DFT results

Within r2SCAN meta-GGA, WCrPt<sub>6</sub> [P4/mmm, #123] is found to have an EFG asymmetry (W) of 0.00, an electric field gradient (EFG) V<sub>zz</sub> at chromium nuclei of -1.77 ×10²¹ V/m², an EFG asymmetry (Cr) of 0.00, an absolute value of the nuclear quadrupole coupling constant of chromium of 6.42 MHz and a max. NQR freq. (Cr) of 3.21 MHz.
Within r2SCAN meta-GGA, luzonite Ga3AlAs4 [P-43m] is found to have an EFG asymmetry (As) of 0.00, an absolute value of the nuclear quadrupole coupling constant of arsenic of 37.1 MHz and a max. NQR freq. (As) of 18.6 MHz.
Within r2SCAN meta-GGA, Hf<sub>2</sub>Pt<sub>3</sub>Au<sub>3</sub> [R32, #155] is found to have an EFG asymmetry (Hf) of 0.00.
MgRuIrO<sub>6</sub> [P-31c, #163] was studied in r2SCAN meta-GGA, where its EFG asymmetry (O) equals 0.11, its absolute value of the nuclear quadrupole coupling constant of oxygen equals 5.25 MHz and its max. NQR freq. (O) equals 1.57 MHz.
Within r2SCAN meta-GGA, Li2BaIn2Sn2 [R-3m] is found to have an EFG asymmetry (In) of 0.00, an absolute value of the nuclear quadrupole coupling constant of indium of 10.3 MHz, a max. NQR freq. (In) of 1.72 MHz, an electric field gradient (EFG) V<sub>zz</sub> at tin nuclei of -11.2 ×10²¹ V/m² and an EFG asymmetry (Sn) of 0.00.
Within r2SCAN meta-GGA, BaSrCa<sub>2</sub>Pt [P4/mmm, #123] is found to have an EFG asymmetry (Sr) of 0.00, an electric field gradient (EFG) V<sub>zz</sub> at calcium nuclei of -4.59 ×10²¹ V/m², an absolute value of the nuclear quadrupole coupling constant of calcium of 4.53 MHz and a max. NQR freq. (Ca) of 0.970 MHz.
MoPd<sub>4</sub>Pt<sub>5</sub> [P4/mmm, #123] was studied in r2SCAN meta-GGA, where its EFG asymmetry (Mo) equals 0.00.
Li<sub>2</sub>ThSb<sub>2</sub> [P-3m1, #164] was studied in r²SCAN+rVV10, where its EFG asymmetry (Sb) equals 0.00, its absolute value of the nuclear quadrupole coupling constant of antimony equals 15.3 MHz and its max. NQR freq. (Sb) equals 4.59 MHz.